- ScMgPt5Si2 (P4/mmm): r²SCAN mean atomic volume 16 Å³/atom
- Sr4SbTe2Cl (I4/mmm), under biaxial strain of +2.4% in the (100) plane: TM mean atomic volume 37 Å³/atom
- Zn14AuHf13O42 (P1): HSE mean atomic volume 12 Å³/atom
- hexagonal Pd2Ge (P-62m): rev-vdW-DF2 mean atomic volume 15 Å³/atom